Simulation summary

| crystal | space group | case | method | median free path (heat carriers) [nm] | median speed (heat carriers) [km/s] | median lifetime (heat carriers) [ps] |
|---|---|---|---|---|---|---|
| CsF4Mn | #85 | 300 K | r2SCAN+U | 1.1 | 1.7 | 0.68 |
| AgO6SnTe | #15 | 600 K | r²SCAN | 18 | 2.5 | 7.5 |
| CoMgO4Si olivine | - | 300 K | r2SCAN+U | 36 | 4.1 | 8.2 |
| calcium hafnium oxide (CaHfO3) | #148 | 600 K | r²SCAN | 34 | 2.9 | 9.6 |
| ordered Mg0.5Hg0.5S | #160 | 300 K | r²SCAN | 13 | 2.8 | 4.2 |
| F5Fe4O3 | #63 | 300 K | r2SCAN+U | 19 | 3.2 | 4.5 |
| CrS2 | R3m | at 600 K | r2SCAN+rVV10 | 39 | 3.7 | 7.9 |
| CuMg4O5 | #12 | 300 K | r²SCAN | 85 | 5.1 | 14 |
| NbO4Si | #141 | 300 K | r²SCAN | 58 | 4.6 | 12 |
| Ba2Ca(BO3)2 | R-3m | at 300 K | r²SCAN | 1.3 | 2.1 | 0.56 |
| MnSnTe4Tl2 | #121 | 300 K | r2SCAN+rVV10 | 3.8 | 1.2 | 3.5 |
| EuMg2Sb2 | P-3m1 | at 600 K | r2SCAN+rVV10 | 19 | 1.8 | 11 |
| Bi2O16Te2W3 | #15 | 600 K | r²SCAN | 1.2 | 1.5 | 1.1 |
| ScAl(BO3)2 | R-3 | at 600 K | r²SCAN | 17 | 5.1 | 3.2 |
| tantalum triselenide (TaSe3) | #11 | 600 K | r2SCAN+rVV10 | 28 | 1.8 | 15 |
| Ca2In2S5 | #164 | 600 K | r2SCAN+rVV10 | 17 | 2.2 | 7.7 |